First-principles data

r2SCAN+rVV10 run on Sc2RuBi in P4/mmm, Hf substituting for Sc, 1 in 16 (remark: doubtful: it includes the strain energy of another functional's geometry) finished: substitutional energy = 0.51 eV
HSE06 run on RhSc3 in Pnma, Lu substitutional on Sc (12-fold site), site fraction 1/24 finished: substitutional energy = 0.16 eV
r2SCAN run on α-PbO2-type GeO2 in Pbcn, P substituting for O, 1 in 16 finished: substitutional energy = 7.26 eV
PBEsol run on Ti2AlC MAX phase in P63/mmc, Au substituting for Ti, 1 in 16 finished: substitutional energy = 3.27 eV
LDA run on infinite-layer CuCaO2, Ga substitutional on Cu, site fraction 1/8 (remark: doubtful: it includes the strain energy of another functional's geometry) finished: substitutional energy = -1.95 eV
PET-OMat-S (machine-learned potential) run on RuMoHf2 in P4/mmm, Mn substitutional on Ru, site fraction 1/8 finished: substitutional energy = 1.37 eV
PET-OMat-S (machine-learned potential) run on LaCu6In6 in C2/m, Ni substituting for Cu (site 1 of 2), 1 in 12 finished: substitutional energy = -0.17 eV
r2SCAN run on Ir3Ba2O9 in I23, Co substitutional on Ir, site fraction 1/6 finished: substitutional energy = -0.45 eV
r2SCAN+SOC run on SnZr5Sb2 in C2/c, Zn substitutional on Sn, site fraction 1/4 (remark: doubtful: it includes the strain energy of another functional's geometry) finished: substitutional energy = 0.05 eV
PBEsol run on Zn4Sr2GeSi3 in P-4m2, In substitutional on Si (4-fold site), site fraction 1/12 finished: substitutional energy = 0.05 eV
PBEsol run on CrB-type scandium monosilicide, Fe substitutional on Sc, site fraction 1/14 finished: substitutional energy = 2.54 eV
HSE06 run on La2AlSi in Pmc21, As substituting for Si, 1 in 8 finished: substitutional energy = -1.28 eV
r2SCAN+rVV10 run on Y10In3Te3 in P-62m, Se substituting for Te, 1 in 6 finished: substitutional energy = -0.30 eV
vdW-DF2 run on γ-Ta2Ba4O9 in P6_3/m, Se substitutional on O (4-fold site), site fraction 1/18 (remark: doubtful: it includes the strain energy of another functional's geometry) finished: substitutional energy = 3.00 eV
MS-B86bl run on Ta2RuCo5 in Cmmm, Ni substituting for Ru, 1 in 4 (remark: doubtful: it includes the strain energy of another functional's geometry) finished: substitutional energy = -0.30 eV
HSE06 run on W2Nb3Ta3C4 in P3m1, P substitutional on C (next to 3 Nb and 3 W), site fraction 1/16 finished: substitutional energy = 1.94 eV
r2SCAN run on rhombohedral cadmium metastannate, As substitutional on O, site fraction 1/24 finished: substitutional energy = 6.21 eV
r2SCAN+D3(BJ) run on β-indium monoselenide, C substitutional on Se, site fraction 1/16 finished: substitutional energy = 5.08 eV
PBEsol run on Mg2Au4AgZn in P4/mmm, Cu substituting for Mg (14-fold site), 1 in 8 finished: substitutional energy = 1.50 eV
r2SCAN run on Cu9HfMg2 in R-3m, Li substitutional on Cu (site 1 of 3), site fraction 1/36 (remark: doubtful: it includes the strain energy of another functional's geometry) finished: substitutional energy = 0.23 eV
r2SCAN+SOC run on stannite copper zinc germanium selenide, Ga substitutional on Zn, site fraction 1/4 finished: substitutional energy = 0.73 eV
r2SCAN run on SiO2 (silica) in C2/m, Br substitutional on O (site 4 of 8), site fraction 1/24 finished: substitutional energy = 6.04 eV
HSE06 run on In2FeY6 in P-62m, Al substitutional on In, site fraction 1/6 (remark: doubtful: it includes the strain energy of another functional's geometry) finished: substitutional energy = 0.50 eV
PET-OMAD-S (machine-learned potential) run on Cu3Au-type Ir3Nb, Re substitutional on Nb, site fraction 1/8 finished: substitutional energy = 2.16 eV